DFT results

BaSrMgSbP (space group Cmc21) was studied in r2SCAN+rVV10, where its mean Ba Bader volume equals 31.4 Å³, its mean Sr Bader volume equals 20.7 Å³, its mean Mg Bader volume equals 7.8 Å³, its mean Sb Bader volume equals 53.8 Å³ and its mean P Bader volume equals 46.2 Å³.
Ca4Co8Ga11Ge (space group Imm2, No. 44) was studied in HSE06 hybrid DFT, where its DOS near EF (about ±0.4 eV) equals 0.383 states/eV per atom.
Within r2SCAN+rVV10, AlInSe4Zn (space group I-4, No. 82) is found to have an energy above the convex hull of 0.0 meV atom⁻¹, a cohesive energy of 3.55 eV per atom and a theoretical density of 4.87 g cm⁻³.
Within r2SCAN meta-GGA, HfSiTi (space group P-62m, No. 189) is found to have an imaginary dielectric function ε2 (interband only) at 3 eV of 16 and an imaginary dielectric function ε2 (interband only) at 5 eV of 9.2.
Within HSE06 hybrid DFT, La5N9Si3 (space group Cmce, No. 64) is found to have a calculated minimum vertical gap between the valence and conduction bands of 2.92 eV and a calculated Eg (with SOC) of 2.92 eV.
Au4BiIn (space group Cmcm, No. 63) was studied in r2SCAN meta-GGA, where its zz component of the In electric-field-gradient tensor in its principal axis system equals 5.19 ×10²¹ V/m², its electric field gradient asymmetry η at the indium nucleus equals 0.30, its In NQCC (absolute value) equals 96.8 MHz, its frequency of the uppermost In NQR line equals 16.0 MHz and its zz component of the Bi electric-field-gradient tensor in its principal axis system equals 9.78 ×10²¹ V/m².
Within HSE06 hybrid DFT, O5PaV (space group C2/c, No. 15) is found to have a calculated minimum vertical gap between the valence and conduction bands of 4.47 eV, a calculated Eg (with SOC) of 4.29 eV and a calculated smallest direct gap including spin–orbit coupling (SOC) of 4.33 eV.
AuInZr (space group P-6m2, No. 187) was studied in PET-OMAD-S (machine-learned potential), where its G_Hill equals 52.40 GPa, its E_VRH equals 137.0 GPa, its C11 equals 218.7 GPa, its C12 equals 102.9 GPa, its C13 equals 79.95 GPa and its C33 equals 140.8 GPa.
cation-ordered orthorhombic zinc titanium nitride was studied in r2SCAN meta-GGA, where its spontaneous polarisation equals 123 μC/cm², its upper-bound estimate of the polarization reversal barrier Eb equals 55.3 meV atom⁻¹, its upper bound on the polar well depth equals 55.3 meV atom⁻¹, its upper bound on the ideal switching field equals 20.4 MV/cm and its energy of the nonpolar reference structure relative to the polar phase equals 55.3 meV atom⁻¹.
Within r2SCAN+rVV10, amorphous Si50N35H15 at 2.273 g/cm³ (remark: a learned potential made the glass; this method failed its lab check; its conductivities tend to be low) is found to have a harmonic Allen-Feldman heat conductivity at 300 K of 0.770 W m⁻¹ K⁻¹ and a thermal diffusivity coefficient at 300 K of 0.441 mm²/s.
Ba3MnO9Sb2 (space group C2/c, No. 15) was studied in r2SCAN+U and HSE06, where its static εr equals 20.
Ca3Cl8Hg (space group R-3m, No. 166) was studied in r2SCAN+rVV10, where its energy above the convex hull equals 40 meV atom⁻¹, its cohesive energy equals 3.77 eV per atom, its theoretical density equals 3.11 g cm⁻³ and its SOC-corrected formation energy equals -2.274 eV per atom.